Simulation summary

Calculations on U3Ir4Ge4 [Immm, No. 71] (temperature: 1200) with PET-OMat, by heating in classical dynamics yield a T_s (first symmetry-changing transition of the MD-averaged structure, universal ML potential) of 712 K.